First-principles data

When trigonal Ga5Al3N7P (space group P3m1) is calculated with PBEsol, the lowest optical phonon at the zone centre (negative if imaginary) is 52.04 cm⁻¹. We ran PBEsol on rhombohedral CoPtNiSi3 (space group R3m) and found that its density of states within about 0.4 eV of the Fermi level is 0.486 states/eV per atom. We ran DD-r²SCANH+SOC on hexagonal SiHBr3 (space group P6_3) (under 2 GPa) and found that its calculated band gap is 7.23 eV. When orthorhombic Sc2Se2Te (space group Immm) ((001) biaxial strain, ε = +0.5%) is calculated with HSE06, the calculated smallest direct gap is 2.102 eV, the hole mass (harmonic mean over directions) is 0.253 m_e, the energy relative to the unstrained cell is 0.508 meV/atom and the mean in-plane stress, positive in tension is 0.601 GPa. When F-43m AlAs(110) on Pna21 BiInO3(100) is calculated with r²SCAN+rVV10, the work of separation is 1.85 J/m², the shortest distance across is 1.77 Å and the interface dipole is 0.20 eV. When Mn4Co2Po (space group Cmcm) is calculated with r2SCAN, the calculated band gap is 0.00 eV. When tetragonal Ba2AuIn (space group P4/mmm) is calculated with r2SCAN, the unscreened plasma energy of free electrons is 3.80 eV, the least unscreened plasma energy over polarisations is 3.70 eV, the lowest plasmon is 8.86 eV, the plasmonic quality −ε1/ε2 at 633 nm is 0.79, the sunlight absorbed by an opaque piece is 39 % and the daylight through a 10 nm film is 52 %. We ran r2SCAN on orthorhombic Pd5Tl3 (space group Cmcm) and found that its volume is 18.4 Å³/atom. When orthorhombic BS (space group Fmm2) is calculated with LDA, the volume is 13.2 Å³/atom. We ran HSE06 on triclinic Li2PbNpBr8 (space group P-1) and found that its calculated band gap is 2.36 eV. We ran r2SCAN on cubic La3As5O12 (space group I-43m) and found that its density is 4.99 g/cm³. We ran PET-OMat-S (machine-learned potential) on MnSb2 (space group Pnnm) (remark: without LO-TO splitting) and found that its highest zone-center phonon is 284 cm-1.